## ordered ZnSe$_{0.25}$S$_{0.75}$ (space group #215)
DD-RSH-CAM with spin-orbit coupling results
calculated VBM–CBM gap: 3.67 eV

## Fm-3m PtIn$_{2}$ (111) with an I4/mmm MoSi$_{2}$ (110) overlayer
r2SCAN+rVV10 results
work of interfacial separation: 1.87 J m⁻²
minimum interfacial distance: 2.62 Å
CPD: -0.103 eV

## CoLa$_{4}$Pt$_{3}$ (space group #25)
r2SCAN results
magnetization M: 0.00 Bohr magnetons per atom

## Mn5Si3-type Si$_{3}$Y$_{5}$
BEEF-vdW, with its ensemble's spread results
heat of formation: -0.72 eV atom⁻¹

## Ga$_{2}$Sn$_{2}$Sr (space group #139), 119Sn Mössbauer spectrum
r2SCAN results
isomer shift (IS) at the Sn site relative to CaSnO$_{3}$ or SnO$_{2}$: 2.37 mm/s
Mössbauer quadrupole splitting of tin: 1.40 mm/s
principal EFG component V$_{zz}$ at the Sn site: -16.9 ×10²¹ V/m²
(V$_{xx}$ − V$_{yy}$)/V$_{zz}$ at the Sn site: 0.00

## Cu$_{2}$GaPt$_{3}$ (space group #65)
r2SCAN results
occupation n_5d per Pt atom: 9.1
Pt 5d-band center vs. E$_{F}$ (occupied states): -3.36 eV
occupation n_3d per Cu atom: 9.7
Cu 3d-band center vs. E$_{F}$ (occupied states): -2.40 eV
occupation n_4s per Ga atom: 1.1
Ga 4s-band center vs. E$_{F}$ (occupied states): -7.73 eV

## CuSi2P3 (space group Cc)
HSE06 + SOC results
undoped Seebeck coefficient at 600 K: -148 uV/K
undoped Seebeck coefficient at 900 K: -121 uV/K

## Rb3K3NiBr8 (space group R-3m)
HSE06 results
size of the largest magnetic moment inside any nickel atomic sphere: 1.69 μB

## C2/c SrGa$_{4}$O$_{7}$ (100) with an I4/mmm TiAl$_{3}$ (101) overlayer
r2SCAN+rVV10 results
minimum interfacial distance: 1.78 Å
interface dipole Δ: -0.454 eV

## Bi$_{2}$SnSr$_{2}$ (space group #36), (0 0 1) surface plane
r2SCAN+rVV10 results
surface energy: 0.50 J m⁻²

## BaIrP$_{2}$Ru (space group #119)
r2SCAN results
CIE 1976 lightness: 71
a*: 3
yellowness (b*): 9
CIELAB chroma: 10

## O$_{7}$Si$_{2}$V$_{2}$ (space group #2)
r2SCAN+U shifted to the HSE06 gap results
lowest photon energy with direct absorption coefficient α$_{dir}$ ≥ 1 μm⁻¹: 3.35 eV
calculated onset energy in excess of the band gap E$_{g}$: 0.10 eV
lowest photon energy with direct absorption coefficient α$_{dir}$ ≥ 10 μm⁻¹: 5.40 eV
absorption coefficient at 589 nm from direct transitions: 0.00 per μm
photovoltaic efficiency limit of a 0.5 μm film from direct optical transitions: 2.0 %

## CrB-type niobium monoboride (space group #63)
r2SCAN results
heat of formation: -0.85 eV atom⁻¹

## S$_{2}$Sc$_{6}$Se$_{3}$Te (space group #12)
r2SCAN results
unscreened plasma frequency: 3.02 eV
Fermi-surface rms average of v$_{F}$: 3.48 ×10⁵ m/s
ρ$_{0}$ × λ: 20.8 ×10⁻¹⁶ Ω m²
lowest free-carrier plasma energy: 2.32 eV
largest intraband plasma frequency: 3.64 eV
ρλ product along the best axis: 15.4 ×10⁻¹⁶ Ω m²

## Pd$_{4}$Sc$_{3}$Zr (space group #166)
r2SCAN results
CIE 1976 lightness: 72
a*: 9
yellowness (b*): 29
CIELAB chroma: 30

## ZrNbAl6 (space group P4/mmm)
r2SCAN results
distance between nearest aluminum atoms: 2.75 Å
NN Nb–Al separation: 2.75 Å
NN Zr–Al separation: 2.75 Å